Computed values

1. (NH4)2Co(SO4)2·6H2O Tutton salt: r2SCAN+U+rVV10 cell volume 659.9 Å³, number of formula units Z 2
2. Ag2SnTe2Se in No. 36: HSE06+D3 cell volume 719.5 Å³, number of formula units Z 4
3. Ti3Nb3Pt2 in No. 155: PBEsol cell volume (hexagonal axes) 386.6 Å³, number of atoms in the cell 24
4. Ti3Ir2CuGaAl2 in No. 38: HSE06 cell volume (18 atoms) 265.1 Å³